Simulation summary

C12H12N4S2 (P-1) was studied in r²SCAN+rVV10, where its calculated smallest direct band-gap energy Eg,dir equals 2.10 eV. Within r²SCAN shifted to the HSE06 gap, NdCdPO (R-3m) (remark: 4f levels left out) is found to have a calculated offset of the absorption onset above the band gap of 0.79 eV, a direct absorption onset at α = 10 μm⁻¹ of 3.03 eV, an optical absorption coefficient for vertical transitions at a wavelength of 589 nm of 0.19 per μm and a theoretical maximum power conversion efficiency of a 0.5 μm thick solar cell from direct absorption of 8.4 %.